* Sc3Ir4Si4 in No. 71: DFT-r2SCAN (remark: metallic, and in good metals electrons carry most of the heat) bulk over shear modulus 2.07, longitudinal sound speed 5.73 km/s, transverse sound speed 3.10 km/s, mean sound speed 3.46 km/s, Debye temperature 412 K, minimum lattice thermal conductivity 1.1 W/(m K)
* TlTmSe2 in R-3m: DFT-HSE06 undoped carriers of each sign (900 K) 3.8e+15 per cm³
* Ba2Mg3F10 in No. 12, p-type transport: r2SCAN with spin–orbit coupling (remark: The holes are so heavy that they may hop rather than move in bands, which the calculation assumes) Seebeck coefficient at 600 K (doping 1e+18 per cm³) 826 μV/K, Seebeck coefficient at 600 K (doping 1e+19 per cm³) 628 μV/K, Seebeck coefficient at 600 K (doping 1e+20 per cm³) 430 μV/K, Seebeck coefficient at 600 K (doping 1e+21 per cm³) 235 μV/K
* C4H12AgNS5 in No. 9: r2SCAN+rVV10 theoretical least direct gap 1.97 eV
* P-62m TaN(11-20) on R3m GeTe(11-20): r2SCAN+rVV10 shortest distance across 2.03 Å
* BaAg2SiSe4 in No. 121: r2SCAN+rVV10 percent change of axes for 1 percent of volume (a) 0.15, percent change of axes for 1 percent of volume (c) 0.70
* BaYBSe4 in No. 11: r2SCAN+rVV10 electron density of states mass 0.98 m_e, effective density of conduction states at 300 K 2.4e+19 per cm³, distance to the next conduction band 0.72 eV, hole mass 0.65 m_e, hole density of states mass 1.0 m_e, effective density of valence states at 300 K 2.5e+19 per cm³
* KTlO2 in R-3m, interstitial O, in the growth that favours it most: r2SCAN with HSE06 band edges formation energy with Fermi level at valence band top (charge +1) 1.50 eV, formation energy with Fermi level at valence band top (charge 0) 2.50 eV
* Na5UO6 in No. 12: DFT-r2SCAN rms displacement along one axis at 0 K (Na) 0.066 Å, rms displacement along one axis at 0 K (U) 0.027 Å, rms displacement along one axis at 0 K (O) 0.060 Å
* dihafnium silicide (Hf2Si) in No. 189: DFT-r2SCAN absorption of a small sphere in water (400 to 700 nm) 16 μm²/μm³, absorption of a small sphere in water (700 to 1350 nm) 3.5 μm²/μm³
* zinc-blende ZnS in F-43m, Al on Zn's site, in the growth that favours it most: r2SCAN with HSE06 band edges (remark: further charges may be stable) formation energy with Fermi level at valence band top (charge +1) -1.99 eV, formation energy with Fermi level at valence band top (charge 0) 1.34 eV, formation energy with Fermi level at valence band top (charge -1) 5.45 eV
* chalcopyrite CuInS2 in I-42d, holes: r2SCAN with spin–orbit coupling (remark: The undoped crystal's own electrons and holes change the coefficient by 10 μV/K or more up to 10¹⁹ per cm³ at 600 K and up to 10²⁰ at 900 K, and the second set's often at heavier doping and lower temperature too. Those values, of which some even have their sign reversed, hang on the gap, and on giving electrons and holes the same relaxation time. r2SCAN usually makes a gap too narrow. HSE06 gives these bands a gap of 1.19 eV) Seebeck coefficient at 900 K (doping 1e+18 per cm³) -126 μV/K, Seebeck coefficient at 900 K (doping 1e+19 per cm³) 43 μV/K, Seebeck coefficient at 900 K (doping 1e+20 per cm³) 348 μV/K, Seebeck coefficient at 900 K (doping 1e+21 per cm³) 181 μV/K